First-principles data

L21 Ni2TiSn was studied in PET-OMATPES (a learned potential that was trained on r²SCAN), at its own relaxed structure and not DFT's, where its unit cell volume equals 223.4 Å³, its number of atoms in the cell equals 16 and its volume per atom equals 13.96 Å³.
Within PET-OMAD-S (machine-learned potential), tetragonal PdPtS2 (I4122, tetragonal) is found to have a unit cell volume (Z = 4) of 293.2 Å³.
BeZnI3Br (P1) was studied in r²SCAN+D3(BJ), where its unit cell volume equals 210.2 Å³, its number of formula units Z equals 1 and its volume per atom equals 35.04 Å³.
Within r²SCAN, Sc4TaC4 (C2/m) is found to have a unit cell volume (18 atoms) of 248.0 Å³.
Within r²SCAN, orthorhombic Zr4NiPd (Cmmm, orthorhombic) is found to have a unit cell volume of 231.8 Å³ and a number of formula units Z of 2.
monoclinic MgAuZn (Pm, monoclinic) was studied in r²SCAN, where its unit cell volume equals 99.21 Å³ and its number of atoms in the cell equals 6.
Within r²SCAN, hexagonal V4C2N (P63/mmc, hexagonal) is found to have a unit cell volume (14 atoms) of 134.3 Å³.
triclinic Sr4BiPt4O11 (P-1, triclinic) was studied in r²SCAN, where its unit cell volume equals 576.0 Å³ and its number of atoms in the cell equals 40.